tetragonal Cs2MoF5 (P4/mmm) by GW (G0W0 from r²SCAN) (remark: not the ground state) → theoretical band gap 4.8 eV
double perovskite Cs2NaScF6 by r²SCAN shifted to the HSE06 gap → onset of direct absorption at 10 per μm 9.54 eV, direct absorption at 589 nm 0.00 per μm, efficiency of an ideal solar cell 0.5 μm thick by direct absorption 0.0 %